Calculated properties

crystal; symmetry; method; result
Cd3PbSn2Se4Te2; C2; HSE12s; volume of the conventional unit cell (24 atoms) 652.6 Å³
Ru9Co; P-6m2; PET-OMat-S (machine-learned potential); unit cell volume (Z = 1) 135.1 Å³
ZrNb5N6; Cmmm; optB88-vdW; "unit cell volume 270.1 Å³; number of formula units Z 2; volume per atom 11.26 Å³"
ZnIn2GeO6; R-3; r²SCAN; "volume of the conventional unit cell (hexagonal axes) 331.9 Å³; number of formula units Z 3; volume per atom 11.06 Å³"
Li2ZnSi2O6; P2; PBE; "unit cell volume 141.9 Å³; number of formula units Z 1; volume per atom 12.90 Å³"
ZrTi2CrC4; C2/m; PET-OMat-S (machine-learned potential); "conventional cell volume 168.3 Å³; number of atoms in the cell 16"
cubic Y2O3; -; vdW-DF-cx; unit-cell volume (80 atoms) 1182 Å³
HfPd2Cu; P4/mmm; PET-OMAD-S (machine-learned potential); "volume of the conventional unit cell 60.32 Å³; number of atoms in the cell 4; volume per atom 15.08 Å³"
NiSi2; Fm-3m; LDA; "unit cell volume 154.0 Å³; number of formula units Z 4"
Ga2InP3; P3m1; PET-MAD-S 1.6 (machine-learned potential); "volume of the unit cell 132.2 Å³; number of formula units Z 1; volume per atom 22.03 Å³"
K3Dy2YO6; C2/m; r²SCAN; volume of the conventional unit cell (24 atoms) 384.0 Å³
KLaZr2O6; Amm2; SevenNet-l3i5 (machine-learned potential); "cell volume V 295.1 Å³; number of formula units Z 2"